formula  space group  case  theory  remark  result
OsAl  -  (110)-oriented film, thickness ≈ 11 Å, Ir substituted for the outermost Os  WC  -  mean density of states in a window of roughly ±0.2 eV centred on E_F 0.666 states/eV per atom
UNi4In  F-43m  -  PBEsol+U  -  mean density of states in a window of roughly ±0.2 eV centred on E_F 1.516 states/eV per atom; spin polarization ratio near the Fermi energy 25.45 %; maximum site-projected spin moment 0.248 μ_B
RuPt2  I4/mmm  -  LDA+SOC  -  mean density of states in a window of roughly ±0.2 eV centred on E_F 1.355 states/eV per atom; average v_F 3.644 10⁵ m/s
rhombohedral PdCu  R-3m  -  LDA  -  mean density of states in a window of roughly ±0.2 eV centred on E_F 0.445 states/eV per atom; average v_F 6.654 10⁵ m/s
cubic yttrium hexaboride  Pm-3m  +1% isotropic strain within the (110) plane  MVS  -  mean density of states in a window of roughly ±0.2 eV centred on E_F 0.116 states/eV per atom
cubic Ti2MoGa  Fm-3m  -  r2SCAN  -  mean density of states in a window of roughly ±0.2 eV centred on E_F 0.605 states/eV per atom; average v_F 3.602 10⁵ m/s; shear modulus (VRH average) 62.05 GPa; E_Hill 165.0 GPa; elastic modulus C11 216.9 GPa; elastic modulus C12 134.1 GPa
HfTaIn4  P4/mmm  -1% biaxial strain in the (001) plane  r2SCAN-L  -  mean density of states in a window of roughly ±0.2 eV centred on E_F 0.437 states/eV per atom; energy relative to the unstrained structure 2.165 meV/atom; average in-plane normal stress (+ tensile, − compressive) -1.876 GPa
(0001) rhombohedral BaPb3 surface  R-3m  slab thickness = 14.2 Å  PBEsol  -  mean density of states in a window of roughly ±0.2 eV centred on E_F 0.458 states/eV per atom
GeSeTe  -  sheet  HSE12s  -  mean density of states in a window of roughly ±0.2 eV centred on E_F 0.335 states/eV per atom
FeGe3Se2Te2  Cm  -  PBEsol  not the ground state  mean density of states in a window of roughly ±0.2 eV centred on E_F 0.750 states/eV per atom; spin polarization ratio near the Fermi energy -64.07 %; maximum site-projected spin moment 2.993 μ_B
orthorhombic YNiAl2  Cmcm  -  HISS  doubtful: the average over energy may be far from the value at the Fermi level itself, and can even change the other way  mean density of states in a window of roughly ±0.2 eV centred on E_F 0.317 states/eV per atom
orthorhombic Zr4PtCu  Cmmm  -  r2SCAN  -  mean density of states in a window of roughly ±0.2 eV centred on E_F 0.704 states/eV per atom
cubic NbCd3  Pm-3m  lattice fixed to that of NbIr3  SCAN  -  mean density of states in a window of roughly ±0.2 eV centred on E_F 0.275 states/eV per atom; average v_F 6.452 10⁵ m/s
Au8Sn  I4/mmm  on the lattice of Pt8Sn  SOGGA  doubtful  mean density of states in a window of roughly ±0.2 eV centred on E_F 0.268 states/eV per atom
PdAuNiSn2  P3m1  (11-20) surface, 8.7 Å film  vdW-DF3-opt1  doubtful  mean density of states in a window of roughly ±0.2 eV centred on E_F 0.519 states/eV per atom
PtAl4Sn  P4/mmm  -  rev-vdW-DF2  -  mean density of states in a window of roughly ±0.2 eV centred on E_F 0.286 states/eV per atom